Crystal	Symmetry	System	Functional	Result
CuSc2O3(TeO3)	Pbcm, #57	-	r2SCAN+rVV10	maximum local moment m_max 0.65 μB; magnetic polarization J 0.00 T; ferromagnetic stabilization energy relative to the lowest competing magnetic order -21 meV per magnetic atom
Sr8P5Te	I-4	-	r2SCAN+rVV10	optical dielectric constant (real part, 633 nm) 7.2; imaginary part of the dielectric constant at a wavelength of 633 nm 0.10
EuNiGe3	I4mm	(100) surface, 6.4 Å film	r2SCAN	net magnetic moment μ 1.38 μB/atom
calcium magnesium germanide CaMgGe	F-43m, #216	-	PET-OMAD-S (machine-learned potential)	lowest q = 0 optical phonon frequency ν_opt (minus sign if imaginary) 200.4 cm^-1